{"compound": "Mg3WN4", "space_group": "Pmn21", "method": "r2SCAN meta-GGA", "Frohlich binding (hole) [meV]": 169, "Frohlich binding (electron) [meV]": 212}
{"compound": "CdHgZn2Se3Te", "space_group": "P1", "method": "HSE06 hybrid DFT", "theoretical band gap [eV]": 1.3}
{"compound": "MgCr3VS8", "space_group": "R3m", "method": "r2SCAN meta-GGA", "largest atomic moment [μB]": 2.68, "magnetisation [T]": 0.43, "lead of parallel spins over the best other order [meV per magnetic atom]": 14}
{"compound": "YInGaAlAs4", "space_group": "Pm", "method": "r2SCAN meta-GGA", "remark": "without LO-TO splitting", "top optical phonon [cm-1]": 349}